DFT results

Compound  Symmetry  Theory  Bulk modulus [GPa]
BeZn₃Se₄  I4̄2m, No. 121  r²SCAN+rVV10  71
chalcopyrite CdGeP₂  I4̄2d, No. 122  DFT-r2SCAN  74
Cu₈Mg₃Sc  R3m, No. 160  DFT-r2SCAN  108
Ir₃RuO₈  Immm, No. 71  DFT-r2SCAN  289
ScRhPt2  P4/mmm  DFT-r2SCAN  216
Ti₃C₂N  Immm, No. 71  DFT-r2SCAN  276
In₂BaAs₂  P6₃/mmc, No. 194  r²SCAN+rVV10  50
InSb₂Se  R3m, No. 160  r²SCAN+rVV10  36
Ba2O(OH)2  C2/m  DFT-r2SCAN  58
Pd₃Ca₂O₅  P4₂/nmc, No. 137  DFT-r2SCAN  146
Be₄HgCdS₆  P3m1, No. 156  DFT-PBEsol  78
CuMgSc₂  P4/mmm, No. 123  DFT-r2SCAN  64